DFT results

DFT (r2SCAN) gives Y5Co2B6 in R-3m a DOS(E_F) of 0.35 per eV per atom.
r2SCAN+rVV10 predicts that TaSe2 in R-3m has an average partial charge on tantalum by Bader partitioning of 1.71 e and an average partial charge on selenium by Bader partitioning of -0.86 e.